First-principles data

We ran DFT (LDA) on Sb₂Se₃ in Pnma, orthorhombic and found that its hole effective mass (harmonic mean over directions) is 0.409 mₑ.
We ran DFT (r2SCAN) on Ba₂TiO₄ in Fmm2, orthorhombic (remark: without LO-TO splitting) and found that its highest-frequency Γ mode without LO–TO splitting is 533 cm^-1.
When RuReBr₂Cl₄ in C2/m, monoclinic is calculated with DFT (r2SCAN), the computed smallest direct band-gap energy Eg,dir is 0.59 eV.
We ran PBEsol with the coupling to phonons on La₂ThIn in P4/mmm, tetragonal and found that its electronic heat capacity coefficient γel is 33.58 mJ/(mol K²).